1. PtSe (space group P4_2/mmc): GGA-PBEsol cell volume V 85.18 Å³, number of formula units Z 2, volume per atom 21.29 Å³
2. LiCuO2 (space group Fd-3m): r²SCAN+rVV10 unit cell volume (Z = 16) 540.8 Å³
3. Sc5Ir6Zn (space group Immm): r²SCAN unit-cell volume 384.2 Å³, number of formula units Z 2, volume per atom 16.01 Å³
4. Al2PSb (space group Cm): GGA-PBEsol cell volume 390.4 Å³, number of formula units Z 4
5. Pd8SnGe (space group C2/m): GGA-PBEsol volume of the conventional unit cell 325.9 Å³, number of formula units Z 2, volume per atom 16.30 Å³
6. Mg3Cd4S5Se2 (space group R3m): r²SCAN conventional cell volume (hexagonal axes) 1060 Å³, number of formula units Z 3
7. AgAuBr4 (space group C2/c): r²SCAN+rVV10 unit cell volume (Z = 4) 664.8 Å³
8. RhNiCuAl3 (space group Amm2): AM05 cell volume (12 atoms) 151.4 Å³, volume per atom 12.61 Å³
9. CuInSe2 (copper indium selenide) (space group P3m1): PET-OMat-S (machine-learned potential) unit cell volume 101.5 Å³, number of atoms in the cell 4
10. MgV2F12 (space group R-3): r²SCAN+U+rVV10 volume of the conventional unit cell (hexagonal axes) 537.8 Å³, number of atoms in the cell 45
11. SrHOBr (space group P6_3mc): GGA-PBEsol unit cell volume (8 atoms) 156.0 Å³
12. Pt4Cd3Al (space group Fmmm): r²SCAN unit cell volume 523.6 Å³, number of formula units Z 4
13. Ge3Si5 (space group Pmma): r²SCAN+rVV10 volume of the conventional unit cell 335.2 Å³, number of formula units Z 2, volume per atom 20.95 Å³
14. Hf3Zr2Fe2 (space group C2/m): r²SCAN unit cell volume 268.7 Å³, number of formula units Z 2
15. Pb4SSeTe2 (space group P2/m): MACE-MPA-0 (machine-learned potential) volume of the unit cell (8 atoms) 256.3 Å³
16. Mn2Fe2Ni (space group Cm): MACE-MPA-0 (machine-learned potential) conventional cell volume (10 atoms) 110.6 Å³, volume per atom 11.06 Å³